| Compound | Symmetry | Method | Result |
|---|---|---|---|
| PbB2ZrS3O3 | #1 | DFT (LDA) | conventional cell volume 161.7 Å³; number of formula units Z 1 |
| Ni5Pt2Cu2 | C2/m | DFT-r2SCAN | volume of the unit cell (Z = 2) 214.6 Å³; volume per atom 11.92 Å³ |
| Ti-Ni-Al compound Ti2Ni3Al | #123 | DFT-r2SCAN | volume of the unit cell 77.12 Å³; number of formula units Z 1; volume per atom 12.85 Å³ |
| C10F4N4S4 | #14 | rVV10 | volume of the conventional unit cell 614.1 Å³; number of atoms in the cell 44; volume per atom 13.96 Å³ |
| Mn2Co3Zn | P-3m1 | DFT-PBEsol | conventional cell volume 131.8 Å³; number of formula units Z 2; volume per atom 10.98 Å³ |
| Ru-Pt compound RuPt | #187 | rMS-RPBEl | volume of the conventional unit cell (Z = 1) 28.51 Å³ |
| Y2Cu2Te | P-6m2 | DFT-r2SCAN | unit cell volume (Z = 1) 115.8 Å³ |
| NaAsF6 | #1 | DFT-r2SCAN | unit-cell volume 111.7 Å³; number of formula units Z 1; volume per atom 13.96 Å³ |
| NaScIn2Cl6 (sodium scandium indium chloride) | #146 | DFT-r2SCAN | cell volume (hexagonal axes) 822.0 Å³; number of formula units Z 3 |
| Na-Sn compound NaSn | #123 | PET-MAD-S 1.6 (machine-learned potential) | unit cell volume (2 atoms) 51.43 Å³ |
| ordered K0.5Na0.5I | #166 | DFT-PBEsol | cell volume V (hexagonal axes, 12 atoms) 450.2 Å³; volume per atom 37.52 Å³ |
| MgCdAlGa3O8 | #160 | DFT (LDA) | unit cell volume (hexagonal axes) 444.2 Å³; number of formula units Z 3 |